We ran r²SCAN with HSE06 band edges on crystalline V3Cu deposited on amorphous HfO2, interfacial oxygen 4.5 nm⁻² (remark: a learned potential made the glass; doubtful) and found that its p-type Schottky barrier is 3.84 eV. We ran r²SCAN with HSE06 band edges on NiY deposited on amorphous Al2O3 (remark: a learned potential made the glass; doubtful) and found that its p-type Schottky barrier is 4.945 eV.